Calculated properties

Compound; Symmetry; Theory; Result
C1 P1 Zr2; P-3m1; r²SCAN; unit-cell volume (4 atoms) 62.97 Å³
Sc-Ta-Os compound ScTaOs2; Fm-3m; r²SCAN; unit cell volume (Z = 4) 256.8 Å³
La2HfWO8 (lanthanum hafnium tungsten oxide); C2; HSE; "unit cell volume (Z = 2) 332.9 Å³; volume per atom 13.87 Å³"
WMo7N8 (tungsten molybdenum nitride); Cm; r²SCAN; "cell volume 324.3 Å³; number of formula units Z 2"
Sc2TaNbO8; P2; MACE-MPA-0+D3(BJ) (machine-learned potential); unit-cell volume (12 atoms) 141.5 Å³
chromium nitride; I4/mmm; GGA-PBEsol; "cell volume 33.76 Å³; number of atoms in the cell 4; volume per atom 8.441 Å³"
scandium arsenate; Cmmm; r²SCAN; "unit cell volume 127.3 Å³; number of atoms in the cell 12"
cinnabar CdTe; P3121; HSE06+D3; unit cell volume (6 atoms) 178.0 Å³